First-principles data

mBEEF run on AgAuAl2O4 (P-6m2, #187), (11-20) slab, 4.3 Å thin film finished: surface electron affinity = 3.78 eV
r2SCAN meta-GGA run on V2GaSn2 (Cmce, #64) finished: nearest neighbours (V–Ga) = 2.58 Å, nearest neighbours (V–Sn) = 2.77 Å
r2SCAN meta-GGA run on PtIn4 (P4/mmm, #123) (remark: metallic, and in good metals electrons carry most of the heat) finished: bulk over shear modulus = 3.81, longitudinal sound speed = 3.23 km/s, transverse sound speed = 1.42 km/s, mean sound speed = 1.61 km/s, Debye temperature = 164 K, minimum lattice thermal conductivity = 0.40 W/(m K)
HSE06 hybrid DFT run on Tb4SiBr6 (Pbam, #55) (remark: 4f levels left out) finished: calculated band gap = 0.00 eV
HSE06 hybrid DFT run on MgAl2O4 spinel finished: calculated least direct gap = 7.19 eV, calculated band gap with spin-orbit coupling = 7.17 eV
r2SCAN+rVV10 run on chalcopyrite-ordered In0.5Ga0.5As finished: quadrupole coupling size (Ga) = 2.30 MHz, highest NQR line (Ga) = 1.15 MHz, field gradient Vzz (As) = -0.78 ×10²¹ V/m², field gradient's asymmetry (As) = 0.14, quadrupole coupling size (As) = 5.87 MHz, highest NQR line (As) = 2.94 MHz
MS2 run on WIrTiAl (F-43m, #216), in the unit cell of NbIrTiAl finished: density of states within about 0.2 eV of the Fermi level = 0.908 states/eV per atom, mean Fermi velocity = 3.189 10⁵ m/s, spin polarisation near the Fermi level = -18.22 %, largest spin moment on one atom = 1.010 μB
r2SCAN meta-GGA run on Li2ZnSeS (P3m1, #156) finished: density = 3.54 g/cm³, cohesive energy = 3.24 eV/atom
r2SCAN+rVV10 run on Rb4Np3PuS8 (R-3m, #166) finished: mean Bader charge (Rb) = 0.80 e, mean Bader charge (Np) = 1.89 e, mean Bader charge (Pu) = 1.81 e, mean Bader charge (S) = -1.33 e
r2SCAN+rVV10 run on C10H8B2N4F4 (C2/m) finished: hole mass (at 5° from the normal to the bc plane) = 0.77 m_e, hole mass (along b) = 3.0 m_e, hole mass (at 5° from c) = 4.4 m_e
r2SCAN meta-GGA run on Ba2TiSnSe6 (Fm-3m, #225) finished: volume = 27.9 Å³ per atom
r2SCAN+rVV10 run on Ba4BiTe2Cl (I4/mmm, #139) finished: energy of formation = -1.97 eV per atom
r2SCAN+U shifted to the HSE06 gap run on Ca2NiRhO6 (P21/c, #14) finished: refractive index at long wavelengths = 3.40, electronic permittivity = 11.5, refractive index at 589 nm = 2.81, birefringence at long wavelengths = 0.174, birefringence at 589 nm = 0.354, onset of direct absorption at 1 per μm = 1.12 eV
r2SCAN meta-GGA run on ScNbB4 (P6/mmm, #191) finished: elastic constant (C11) = 616 GPa, elastic constant (C12) = 51.9 GPa, elastic constant (C13) = 110 GPa, elastic constant (C33) = 431 GPa, elastic constant (C44) = 247 GPa
r2SCAN+rVV10 run on tetragonal titanium aluminide (110)/hexagonal lanthanum bromide (10-11) junction finished: shortest distance across = 2.55 Å, interface dipole = -0.16 eV
r2SCAN meta-GGA run on SrLaNi2Sn4 (Amm2, #38) finished: elastic constant (C44) = 32.6 GPa, elastic constant (C55) = 46.7 GPa, elastic constant (C66) = 39.0 GPa